First-principles data

With r2SCAN+rVV10 and r2SCAN, we obtain for sulvanite-type Cu3VTe4 in P-43m a strongest infrared line of 98 cm-1, a strongest infrared line's intensity of 80.3 km/mol, a total infrared intensity of 139 km/mol and a highest polar longitudinal frequency of 295 cm-1.
With DFT (r2SCAN), we obtain for monoclinic BiAgKF₅ in C2/c a theoretical least direct gap of 3.58 eV and a theoretical band gap with spin-orbit coupling of 3.11 eV.
With DFT (r2SCAN), we obtain for hexagonal Ir₆SrGe₃Si in P-6m2 a field gradient Vzz (Sr) of -3.21 ×10²¹ V/m², a field gradient's asymmetry (Sr) of 0.00, a quadrupole coupling size (Sr) of 23.7 MHz, a highest NQR line (Sr) of 3.95 MHz, a field gradient Vzz (Ge) of 6.87 ×10²¹ V/m² and a field gradient's asymmetry (Ge) of 0.74.
Calculations on conduction electrons in tetragonal ordered CdSe₀.₅S₀.₅ in P-4m2 with r2SCAN+SOC yield a highest power factor over relaxation time (300 K) of 1.4 ×10¹⁰ W/(m K² s), a highest power factor over relaxation time (600 K) of 3.8 ×10¹⁰ W/(m K² s) and a highest power factor over relaxation time (900 K) of 6.9 ×10¹⁰ W/(m K² s).
Calculations on perovskite CaZrS3 in Pnma with DFT (r2SCAN) yield a volume of 22.3 Å³ per atom.
Calculations on a Sb_{Sn} center in orthorhombic Cu₂CdSnS₄ (copper cadmium tin sulfide) in Pmn2₁ (growth conditions giving the lowest defect formation energy) with r2SCAN with HSE06 band edges yield a formation energy with Fermi level in mid gap of 0.88 eV.
With DFT (r2SCAN), we obtain for cubic Ta₈CN₇ in Fm-3m an elastic constant (C11) of 706 GPa, an elastic constant (C12) of 162 GPa and an elastic constant (C44) of 80.4 GPa.
With r2SCAN+U, we obtain for trigonal MnCuAsO₆ in P-31c a magnetisation of 0.14 T and a spin polarisation at Fermi level of 100 %.
Calculations on tetragonal AuNiLaSi₂ in I-4m2 with DFT (r2SCAN) yield a quadrupole coupling size (Ni) of 0.880 MHz, a highest NQR line (Ni) of 0.440 MHz and a field gradient Vzz (Si) of 1.59 ×10²¹ V/m².
Calculations on Ca3MgCu3 in P21/m with DFT (r2SCAN) yield a field gradient Vzz (Mg) of -1.12 ×10²¹ V/m², a field gradient's asymmetry (Mg) of 0.07, a quadrupole coupling size (Mg) of 5.39 MHz and a highest NQR line (Mg) of 1.61 MHz.
With DFT (r2SCAN), we obtain for monoclinic ZrAg₂BaF₈ in P2/m a field gradient Vzz (Zr) of 12.6 ×10²¹ V/m², a field gradient's asymmetry (Zr) of 0.08, a quadrupole coupling size (Zr) of 53.8 MHz and a highest NQR line (Zr) of 16.1 MHz.
With r2SCAN+rVV10, we obtain for Pm-3m KMgF3(100) on P63/mmc K3P(0001) a work of separation of 0.528 J/m², a shortest distance across of 2.54 Å and an interface dipole of 0.321 eV.
Calculations on a dilute Cu solute in WCoRu2 in Cmcm with DFT (r2SCAN) yield a heat of solution of Cu of 0.19 eV, a heat of solution of Cu at saturation of 0.19 eV, a change of volume by one atom of Cu of 0.5 Å³ and an excess of the heat at saturation over that from the element of 0.00 eV.
With DFT (r2SCAN), we obtain for orthorhombic CaF₂ (calcium fluoride) in Pnma a lattice thermal conductivity along a at 300 K by the Boltzmann equation in r2SCAN of 2.86 W/(m K), a lattice thermal conductivity along b at 300 K by the Boltzmann equation in r2SCAN of 2.90 W/(m K), a lattice thermal conductivity along c at 300 K by the Boltzmann equation in r2SCAN of 2.72 W/(m K), a free path beyond which half of the heat is carried at 300 K by the Boltzmann equation in r2SCAN of 3.8 nm, a mean lattice thermal conductivity with one isotope of each element at 300 K by the Boltzmann equation in r2SCAN of 2.83 W/(m K) and a share of the heat-carrying phonons' scattering that is by four-phonon collisions at 300 K by the Boltzmann equation in r2SCAN of 16.0 %. As measured, CaF2 (Fm-3m) has a thermal conductivity of 9.7 W/(m K) (Kodak Irtran 3) and a thermal conductivity of 10 W/(m K) (300 K).
With r2SCAN+SOC, we obtain for conduction electrons in rhombohedral ordered Mg₀.₅Zn₀.₅O in R-3m a Seebeck coefficient at 300 K (doping 1e+18 per cm³) of -339 μV/K, a Seebeck coefficient at 300 K (doping 1e+19 per cm³) of -157 μV/K and a Seebeck coefficient at 300 K (doping 1e+20 per cm³) of -43 μV/K.
With HSE06+SOC, we obtain for valence-band holes in monoclinic NbAgBaS₄ in P2₁/m a Seebeck coefficient at 600 K (doping 1e+18 per cm³) of 702 μV/K, a Seebeck coefficient at 600 K (doping 1e+19 per cm³) of 504 μV/K, a Seebeck coefficient at 600 K (doping 1e+20 per cm³) of 310 μV/K and a Seebeck coefficient at 600 K (doping 1e+21 per cm³) of 142 μV/K.
With PET-OMat-S (machine-learned potential), we obtain for CGe14Si in P3m1 a shear modulus (Hill average) of 42.91 GPa, a Young's modulus (Hill average) of 104.5 GPa, an elastic constant C11 of 119.4 GPa, an elastic constant C12 of 38.94 GPa, an elastic constant C13 of 22.62 GPa and an elastic constant C33 of 148.8 GPa.
With r2SCAN+U, we obtain for NaGe2VO6 in C2/c a rms displacement along one axis at 0 K (Na) of 0.065 Å, a rms displacement along one axis at 0 K (Ge) of 0.035 Å, a rms displacement along one axis at 0 K (V) of 0.038 Å and a rms displacement along one axis at 0 K (O) of 0.057 Å.
Calculations on rhombohedral Ba₇RhB₆O₁₈ in R-3 with DFT (r2SCAN) yield a site moments (Rh) of 0.52 μB.
With r2SCAN+rVV10, we obtain for monoclinic CdSr₂Cl₆ in P2₁/c an electron mass (at 11° from the normal to the bc plane) of 0.64 m_e and an electron mass (across that direction) of 0.57 m_e.
With DFT (r2SCAN), we obtain for cubic antiperovskite Ca₃PN a bulk over shear modulus of 1.18, a longitudinal sound speed of 7.44 km/s, a transverse sound speed of 4.69 km/s, a mean sound speed of 5.16 km/s, a Debye temperature of 559 K and a minimum lattice thermal conductivity of 1.2 W/(m K).
Calculations on rhombohedral BaLiB₉O₁₅ in R3c with DFT (r2SCAN) yield a quadrupole coupling size (Ba) of 52.1 MHz and a highest NQR line (Ba) of 26.0 MHz.
Calculations on HfMnZn17 in R3m with DFT (r2SCAN) yield a mean Bader charge (Hf) of 1.45 e, a mean Bader charge (Mn) of 0.67 e and a mean Bader charge (Zn) of -0.12 e.
With r2SCAN with HSE06 band edges, we obtain for S on As's site in AuGeAs in C2 (in the growth that favours it most) a formation energy with Fermi level at valence band top (charge +1) of 0.28 eV, a formation energy with Fermi level at valence band top (charge 0) of 0.73 eV and a formation energy with Fermi level at valence band top (charge -1) of 1.53 eV.